{"formula": "tetragonal terbium iridium phosphide (Tb₂Ir₅P₂)", "sg": "P4/mmm, No. 123", "xc": "DFT (r2SCAN)", "volume of the unit cell (Z = 1) [Å³]": 145.3}
{"formula": "Sc4O", "sg": "I41/amd", "xc": "r2SCAN+rVV10", "volume of the unit cell [Å³]": 768.8, "number of atoms in the cell": 40, "volume per atom [Å³]": 19.22}
{"formula": "orthorhombic BaSrPd₂Ga₂Sn₄", "sg": "Amm2, No. 38", "xc": "DFT (PBEsol)", "volume of the unit cell [Å³]": 482.4, "number of formula units Z": 2}
{"formula": "Co3Cu5", "sg": "P4/mmm", "xc": "DFT (r2SCAN)", "volume of the unit cell [Å³]": 89.84, "number of atoms in the cell": 8, "volume per atom [Å³]": 11.23}
{"formula": "trigonal lithium bismuth fluoride (LiBiF₆)", "sg": "P312, No. 149", "xc": "HISS+SOC", "volume of the unit cell (Z = 1) [Å³]": 106.4}
{"formula": "tetragonal Sc-Co compound Sc₂Co", "sg": "I4/mcm, No. 140", "xc": "BLYP", "volume of the unit cell (Z = 4) [Å³]": 229.4}
{"formula": "orthorhombic lead iron niobium oxide (Pb₂FeNbO₆)", "sg": "Pmm2, No. 25", "xc": "PET-OMat-S (machine-learned potential)", "volume of the unit cell (Z = 1) [Å³]": 145.3}
{"formula": "orthorhombic scandium niobium arsenide (ScNbAs)", "sg": "Fmmm, No. 69", "xc": "DFT (PBEsol)", "volume of the unit cell [Å³]": 429.8, "number of formula units Z": 8, "volume per atom [Å³]": 17.91}
{"formula": "YZrGe", "sg": "I4/mmm", "xc": "DFT (PBEsol)", "volume of the unit cell (Z = 4) [Å³]": 265.5, "volume per atom [Å³]": 22.13}
{"formula": "orthorhombic cesium nickel cobalt sulfide (Cs₂Ni₂CoS₄)", "sg": "Fmmm, No. 69", "xc": "DFT (PBEsol)", "volume of the unit cell [Å³]": 844.4, "number of atoms in the cell": 36, "volume per atom [Å³]": 23.46}
{"formula": "monoclinic Ta₂ZrCN₂", "sg": "Cm, No. 8", "xc": "SevenNet-l3i5 (machine-learned potential)", "volume of the unit cell (Z = 4) [Å³]": 301.5, "volume per atom [Å³]": 12.56}
{"formula": "tetragonal ordered Hf₀.₅Zr₀.₅SnAs", "sg": "P4mm, No. 99", "xc": "SevenNet-l3i5 (machine-learned potential)", "volume of the unit cell [Å³]": 126.4, "number of atoms in the cell": 6}
{"formula": "Nb3WO8", "sg": "C2/m", "xc": "DFT (PBE)", "volume of the unit cell (Z = 2) [Å³]": 283.8, "volume per atom [Å³]": 11.82}
{"formula": "hexagonal barium antimonide (BaSb₂)", "sg": "P6/mmm, No. 191", "xc": "r2SCAN+D3(BJ)", "volume of the unit cell [Å³]": 108.1, "number of formula units Z": 1}
{"formula": "Hf2GeO6", "sg": "P-1", "xc": "DFT (r2SCAN)", "volume of the unit cell [Å³]": 197.3, "number of atoms in the cell": 18}
{"formula": "tetragonal Ti-Ta-Al compound TiTaAl₂", "sg": "P4/mmm, No. 123", "xc": "DFT (PBE)", "volume of the unit cell (Z = 1) [Å³]": 66.13}
{"formula": "orthorhombic ordered Cs₀.₂Rb₀.₄K₀.₄F", "sg": "Immm, No. 71", "xc": "r2SCAN+rVV10", "volume of the unit cell (20 atoms) [Å³]": 428.0, "volume per atom [Å³]": 21.40}
{"formula": "tetragonal Cu-Ag-Zn compound CuAgZn₂", "sg": "P4/mmm, No. 123", "xc": "DFT (r2SCAN)", "volume of the unit cell (Z = 1) [Å³]": 55.88}
{"formula": "cubic Zn-Ag compound ZnAg₃", "sg": "Pm3̄m, No. 221", "xc": "hybrid DFT (HSE06)", "volume of the unit cell [Å³]": 67.76, "number of formula units Z": 1}
{"formula": "CuAl2Sn2P5", "sg": "C2", "xc": "r2SCAN+rVV10", "volume of the unit cell [Å³]": 1723, "number of formula units Z": 8}
{"formula": "orthorhombic Mn-Pt compound MnPt₅", "sg": "Cmmm, No. 65", "xc": "DFT (r2SCAN)", "volume of the unit cell (12 atoms) [Å³]": 181.2, "volume per atom [Å³]": 15.10}
{"formula": "Zn2SSe", "sg": "R-3m", "xc": "PET-OMat-S (machine-learned potential)", "volume of the unit cell (hexagonal axes) [Å³]": 215.9, "number of formula units Z": 3}
{"formula": "ilmenite-type MgSnO₃", "xc": "HSE06+D3", "volume of the unit cell (hexagonal axes, Z = 6) [Å³]": 329.1}
{"formula": "tetragonal yttrium titanium indium nitride (Y₂TiInN)", "sg": "P4/mmm, No. 123", "xc": "rev-vdW-DF2", "volume of the unit cell (Z = 1) [Å³]": 97.89}
{"formula": "trigonal Ru-Rh compound RuRh", "sg": "P3̄m1, No. 164", "xc": "DFT (PBEsol)", "volume of the unit cell [Å³]": 53.73, "number of atoms in the cell": 4, "volume per atom [Å³]": 13.43}
{"formula": "tetragonal ordered Hg₀.₅Zn₀.₅Te", "sg": "I4̄2d, No. 122", "xc": "DFT (r2SCAN)", "volume of the unit cell (16 atoms) [Å³]": 508.1}
{"formula": "IrMnCoSi", "sg": "F-43m", "xc": "DFT (r2SCAN)", "volume of the unit cell [Å³]": 197.8, "number of formula units Z": 4}
{"formula": "WVN2", "sg": "P3m1", "xc": "PW91", "volume of the unit cell [Å³]": 45.80, "number of formula units Z": 1}
{"formula": "monoclinic V-Cr-Al compound VCr₃Al", "sg": "Cm, No. 8", "xc": "DFT (r2SCAN)", "volume of the unit cell [Å³]": 134.3, "number of formula units Z": 2, "volume per atom [Å³]": 13.43}
{"formula": "cubic thallium technetium chloride (Tl₂TcCl₆)", "sg": "Fm3̄m, No. 225", "xc": "DFT (r2SCAN)", "volume of the unit cell (36 atoms) [Å³]": 963.0}
{"formula": "monoclinic BiMoO₄Cl", "sg": "C2/m, No. 12", "xc": "r2SCAN+D4", "volume of the unit cell [Å³]": 449.7, "number of atoms in the cell": 28}
{"formula": "tetragonal gold gallium iodide (AuGaI₄)", "sg": "I4̄, No. 82", "xc": "DFT (PBEsol)", "volume of the unit cell [Å³]": 447.5, "number of formula units Z": 2}